| crystal | space group | theory | result |
|---|---|---|---|
| C16H11IO | P1 | PET-OMAD-S+D3(BJ) (machine-learned potential) | conventional cell volume (29 atoms) 299.4 Å³ |
| LiScS2 | R3m | PET-OMat-S (machine-learned potential) | conventional cell volume (hexagonal axes) 280.6 Å³; number of formula units Z 3; volume per atom 23.38 Å³ |
| B19 TiAu martensite | - | AM05 | conventional cell volume 65.16 Å³; number of formula units Z 2; volume per atom 16.29 Å³ |
| Mn6IrNi | P4/mmm | MACE-MPA-0 (machine-learned potential) | conventional cell volume (8 atoms) 95.20 Å³ |
| rock-salt titanium carbide | Fm-3m | SCAN | conventional cell volume (8 atoms) 80.92 Å³ |
| Cd2SeTe | R-3m | DFT-PBE | conventional cell volume (hexagonal axes) 311.5 Å³; number of atoms in the cell 12 |
| RbTlNiBr6 | P312 | r²SCAN+U+rVV10 | conventional cell volume 306.6 Å³; number of formula units Z 1; volume per atom 34.07 Å³ |
| La4YTi4N10 | C2/m | DFT-r2SCAN | conventional cell volume (Z = 2) 562.0 Å³ |